Calculated properties

## SrAg$_4$ (I4/mmm)
HSE12 results
density of states within about 0.2 eV of the Fermi level: 0.274 states/eV per atom

## YSi2, (110) film, about 8 Å thick
HISS+SOC results
density of states within about 0.2 eV of the Fermi level: 0.356 states/eV per atom

## WCo$_2$Pt (I$\bar{4}$m2)
PBEsol+SOC results
density of states within about 0.2 eV of the Fermi level: 1.029 states/eV per atom
largest spin moment on one atom: 0.999 μB
largest orbital moment on one atom, in size: 0.079 μB

## ordered Pb$_2$Si$_{0.5}$Ge$_{2.5}$ (Cm), on the lattice of Sn4SiGe5
DFT (r2SCAN) results
density of states within about 0.2 eV of the Fermi level: 0.086 states/eV per atom

## TiNb4N5 (C2/m), at 3 GPa
DFT (r2SCAN) results
density of states within about 0.2 eV of the Fermi level: 0.406 states/eV per atom

## Cu3SbS4 (P-43m), +2.4% uniaxial strain along [111], other dimensions held
v2-sregTM results
density of states within about 0.2 eV of the Fermi level: 0.283 states/eV per atom

## HfAg$_3$ (Pm$\bar{3}$m)
WC results
density of states within about 0.2 eV of the Fermi level: 1.181 states/eV per atom
mean Fermi velocity: 3.314 10⁵ m/s

## Co$_3$Cu (P4/mmm)
DFT (LDA) results
density of states within about 0.2 eV of the Fermi level: 1.134 states/eV per atom
mean Fermi velocity: 2.753 10⁵ m/s
spin polarisation near the Fermi level: -67.41 %
largest spin moment on one atom: 1.555 μB

## Hf5Al (P-62m)
OFR2 results
density of states within about 0.2 eV of the Fermi level: 0.648 states/eV per atom

## LaYIrGa(0 1 0) slab (Amm2), 10.4 Å film
hybrid DFT (HSE06) results
density of states within about 0.2 eV of the Fermi level: 0.600 states/eV per atom

## Sc2RuNi (P4/mmm)
DFT (LDA) results
density of states within about 0.2 eV of the Fermi level: 0.371 states/eV per atom
mean Fermi velocity: 4.137 10⁵ m/s

## ordered Sn$_{0.75}$Ge$_{0.25}$ (I$\bar{4}$2d), on the lattice of InSn3
DFT (r2SCAN) results
density of states within about 0.2 eV of the Fermi level: 0.496 states/eV per atom

## FePd$_4$Pt$_4$ (C2/m), on the lattice of FePd4Ni4
DFT-PBEsol results
density of states within about 0.2 eV of the Fermi level: 1.051 states/eV per atom
spin polarisation near the Fermi level: 0.92 %
largest spin moment on one atom: 2.976 μB

## Ca$_5$PdAg$_4$ (P4/mmm), +0.5% uniaxial strain along [100]
rev-vdW-DF2 results
density of states within about 0.2 eV of the Fermi level: 0.601 states/eV per atom

## ordered Sn$_{0.5}$Ge$_{0.125}$Si$_{0.375}$ (Cm)
DFT (r2SCAN) results
density of states within about 0.2 eV of the Fermi level: 0.032 states/eV per atom

## CdGaF$_6$ (R$\bar{3}$)
DFT (LDA) results
density of states within about 0.2 eV of the Fermi level: 1.212 states/eV per atom

## AgZnIn$_2$ (R$\bar{3}$m), +2.4% biaxial strain in the (0001) plane
r2SCAN+rVV10+SOC results
density of states within about 0.2 eV of the Fermi level: 0.311 states/eV per atom
energy relative to the unstrained cell: 5.823 meV/atom
mean in-plane stress, positive in tension: 1.740 GPa

## Ti$_4$NiPd (Cmmm)
LAK results
density of states within about 0.2 eV of the Fermi level: 0.623 states/eV per atom

## PbSiC$_2$ (Pmm2), at 1.5 GPa
rev-vdW-DF2 results
density of states within about 0.2 eV of the Fermi level: 0.340 states/eV per atom

## W2ReS4Se2 (#8), P = 1 GPa
BEEF-vdW results
density of states within about 0.2 eV of the Fermi level: 0.522 states/eV per atom

## CuAg (P6/mmm)
hybrid DFT (HSE06) results
density of states within about 0.2 eV of the Fermi level: 0.266 states/eV per atom

## LaPdNi4 (Cmmm)
MVS results
density of states within about 0.2 eV of the Fermi level: 0.968 states/eV per atom
spin polarisation near the Fermi level: -67.94 %
largest spin moment on one atom: 0.535 μB

## AlB2-type NbB2 (P6/mmm), -0.8% biaxial strain in the (10-10) plane
DFT-PBEsol results
density of states within about 0.2 eV of the Fermi level: 0.323 states/eV per atom
mean Fermi velocity: 8.485 10⁵ m/s
energy relative to the unstrained cell: 2.804 meV/atom
mean in-plane stress, positive in tension: -5.460 GPa

## Sr$_2$AgAl (Amm2)
r2SCAN+D3(BJ) results
density of states within about 0.2 eV of the Fermi level: 0.792 states/eV per atom
mean Fermi velocity: 4.140 10⁵ m/s

## Fe2Pt3Ni (P4/mmm), (101) surface, 10.4 Å film
hybrid DFT (HSE06) results
density of states within about 0.2 eV of the Fermi level: 0.422 states/eV per atom
spin polarisation near the Fermi level: -38.04 %
largest spin moment on one atom: 3.594 μB

## CaAgS2 (P4/mmm)
hybrid DFT (HSE06) results
density of states within about 0.2 eV of the Fermi level: 0.250 states/eV per atom
mean Fermi velocity: 9.189 10⁵ m/s

## NiB$_2$ (Pmmn)
hybrid DFT (HSE06) results
density of states within about 0.2 eV of the Fermi level: 0.210 states/eV per atom

## Ta$_2$Mo(10$\bar{1}$0) slab (P$\bar{3}$m1), 11.9 Å film
DFT (r2SCAN) results
density of states within about 0.2 eV of the Fermi level: 0.897 states/eV per atom

## LaGaAl (C2/m)
vdW-DF-cx results
density of states within about 0.2 eV of the Fermi level: 0.468 states/eV per atom

## NbIr2Ga (I4/mmm)
DFT (r2SCAN) results
density of states within about 0.2 eV of the Fermi level: 0.268 states/eV per atom
mean Fermi velocity: 4.221 10⁵ m/s

## ordered Ba$_{0.75}$Ca$_{0.25}$ (Fm$\bar{3}$m)
rMS-RPBEl results
density of states within about 0.2 eV of the Fermi level: 1.660 states/eV per atom

## Rh$_4$CuAl$_3$ (Pmmm)
OFR2 results
density of states within about 0.2 eV of the Fermi level: 0.427 states/eV per atom